DFT results

[HSE06] gallium iodate (P63), hydrogen interstitial defect (H_i): transition level ε(1+/1−) measured from the VBM = 3.26 eV, transition level ε(1+/1−) measured down from the CBM = 1.64 eV
[r2SCAN+rVV10 with HSE06 band edges] BaAl2Te4 (P4/nbm), potassium on the barium site (K_Ba) (remark: further charges may be stable): transition level ε(0/1−) measured from the VBM = 0.17 eV, transition level ε(0/1−) measured down from the CBM = 2.08 eV
[DD-RSH-CAM] hexagonal diamond Si (P63/mmc), B on Si's site: transition level ε(0/1−) measured from the VBM = 0.04 eV, transition level ε(0/1−) measured down from the CBM = 0.87 eV; vs experiment: Si (Fd-3m): defect level above the valence band = 0.045 eV (for B, shallow acceptor); Si (diamond, Fd-3m): defect level above the valence band = 0.045 eV (for B, acceptor)
[HSE06] AgIr(SO4)2 (C2/m), native iridium interstitial (Ir_i): transition level ε(3+/0) measured from the VBM = 0.29 eV, transition level ε(3+/0) measured down from the CBM = 3.33 eV, transition level ε(0/1−) measured from the VBM = 3.11 eV, transition level ε(0/1−) measured down from the CBM = 0.51 eV
[DD-RSH-CAM] rock-salt BaS (Fm-3m), K on Ba's site (remark: further charges may be stable): transition level ε(1+/1−) measured from the VBM = 0.81 eV, transition level ε(1+/1−) measured down from the CBM = 3.08 eV
[r2SCAN with HSE06 band edges] Al4C2SeS (I-4), fluorine on the selenium site (F_Se): transition level ε(1+/0) measured from the VBM = 2.24 eV, transition level ε(1+/0) measured down from the CBM = 0.04 eV
[r2SCAN with HSE06 band edges] NdEr3S6 (P21/m), sulfur monovacancy (V_S), atomic position 2e: 0.48, 0.25, 0.11 (remark: further charges may be stable; 4f levels left out): transition level ε(2+/1+) measured from the VBM = 1.64 eV, transition level ε(2+/1+) measured down from the CBM = 0.16 eV, transition level ε(1+/0) measured from the VBM = 1.76 eV, transition level ε(1+/0) measured down from the CBM = 0.04 eV
[DD-RSH-CAM] SnGeO4 (I41md), native germanium interstitial (Ge_i) (remark: further charges may be stable): transition level ε(4+/2+) measured from the VBM = 2.86 eV, transition level ε(4+/2+) measured down from the CBM = 1.50 eV, transition level ε(2+/1+) measured from the VBM = 4.30 eV, transition level ε(2+/1+) measured down from the CBM = 0.06 eV, transition level ε(1+/0) measured from the VBM = 4.35 eV, transition level ε(1+/0) measured down from the CBM = 0.01 eV
[HSE06] Hg4BeSe5 (I-4), N on Se's site, site 8g at 0.08 0.82 0.79: transition level ε(1+/1−) measured from the VBM = 0.26 eV, transition level ε(1+/1−) measured down from the CBM = 0.36 eV
[HSE06] Rb2Hg2SnTe4 (C2/m), antisite tin on the mercury sublattice (Sn_Hg) (remark: further charges may be stable): transition level ε(2+/0) measured from the VBM = 0.25 eV, transition level ε(2+/0) measured down from the CBM = 0.50 eV
[HSE06] cubic yttria (Ia-3), aluminum–oxygen defect pair (Al_Y–O_i): transition level ε(2+/0) measured from the VBM = 1.03 eV, transition level ε(2+/0) measured down from the CBM = 4.63 eV, transition level ε(0/2−) measured from the VBM = 2.36 eV, transition level ε(0/2−) measured down from the CBM = 3.30 eV
[HSE06] Cu2GaAlTe4 (I-4), cobalt on the copper site (Co_Cu), 2c site (0, 0.5, 0.25): transition level ε(1+/0) measured from the VBM = 0.47 eV, transition level ε(1+/0) measured down from the CBM = 1.12 eV
[HSE06] InGa7N8 (Cm), magnesium on the gallium site (Mg_Ga), crystallographic site 2a located at 0.09, 0, 0.67 (remark: further charges may be stable): transition level ε(0/1−) measured from the VBM = 0.12 eV, transition level ε(0/1−) measured down from the CBM = 2.57 eV
[HSE06] CaGeN2 (I-42d), N vacancy (remark: further charges may be stable; The perfect crystal gains by a distortion that a defect or a carrier set off in another calculation, so it is probably unstable at 0 K, and these numbers are for the undistorted form): transition level ε(3+/1+) measured from the VBM = 0.49 eV, transition level ε(3+/1+) measured down from the CBM = 3.54 eV, transition level ε(1+/0) measured from the VBM = 2.39 eV, transition level ε(1+/0) measured down from the CBM = 1.64 eV, transition level ε(0/1−) measured from the VBM = 2.44 eV, transition level ε(0/1−) measured down from the CBM = 1.59 eV
[HSE06] wurtzite ZnO (P63mc), Ga on Zn's site next to a vacancy of O: transition level ε(3+/1+) measured from the VBM = 1.26 eV, transition level ε(3+/1+) measured down from the CBM = 1.27 eV
[HSE06] hexagonal chromium disilicide, arsenic on the silicon site (As_Si): transition level ε(1+/0) measured from the VBM = 0.91 eV, transition level ε(1+/0) measured down from the CBM = 0.47 eV
[r2SCAN with HSE06 band edges] corundum-type Mg4Nb2O9, native oxygen interstitial (O_i): transition level ε(3+/2+) measured from the VBM = 0.35 eV, transition level ε(3+/2+) measured down from the CBM = 4.92 eV, transition level ε(2+/1+) measured from the VBM = 0.45 eV, transition level ε(2+/1+) measured down from the CBM = 4.82 eV, transition level ε(1+/0) measured from the VBM = 1.17 eV, transition level ε(1+/0) measured down from the CBM = 4.10 eV
[r²SCAN] a-Sc2O3, bromine on the oxygen site (Br_O), average over sites (remark: the same calculation in HSE06 failed its lab check; a learned potential made the glass): transition level ε(1+/0) measured from the VBM = 3.81 eV, transition level ε(0/1−) measured from the VBM = 4.16 eV
[HSE06] weberite calcium pyroantimonate, hydrogen interstitial defect (H_i) (remark: further charges may be stable): transition level ε(1+/0) measured from the VBM = 3.76 eV, transition level ε(1+/0) measured down from the CBM = 0.02 eV
[DD-RSH-CAM] Y6TeO12 (R-3), antimony on the tellurium site (Sb_Te) (remark: further charges may be stable): transition level ε(0/1−) measured from the VBM = 1.65 eV, transition level ε(0/1−) measured down from the CBM = 4.62 eV
[HSE06] AgTaS3 (Cmcm), fluorine on the sulfur site (F_S), 4c site (0, 0.9, 0.25): transition level ε(1+/0) measured from the VBM = 0.36 eV, transition level ε(1+/0) measured down from the CBM = 0.03 eV
[HSE06] tetradymite-type Bi2TeSe2, bismuth monovacancy (V_Bi) (remark: further charges may be stable): transition level ε(3+/1+) measured from the VBM = 0.23 eV, transition level ε(3+/1+) measured down from the CBM = 0.97 eV, transition level ε(1+/3−) measured from the VBM = 0.47 eV, transition level ε(1+/3−) measured down from the CBM = 0.73 eV
[HSE06] α-Al2O3 (R-3c), interstitial Cu (remark: the host may rearrange around Cu_i(-1)): transition level ε(1+/1−) measured from the VBM = 7.24 eV, transition level ε(1+/1−) measured down from the CBM = 0.87 eV
[r2SCAN+rVV10 with HSE06 band edges] Ag3TaS4 (P-43m), Ni on Ta's site (remark: further charges may be stable): transition level ε(1+/0) measured from the VBM = 0.15 eV, transition level ε(1+/0) measured down from the CBM = 2.62 eV, transition level ε(0/1−) measured from the VBM = 1.03 eV, transition level ε(0/1−) measured down from the CBM = 1.75 eV, transition level ε(1−/2−) measured from the VBM = 1.94 eV, transition level ε(1−/2−) measured down from the CBM = 0.84 eV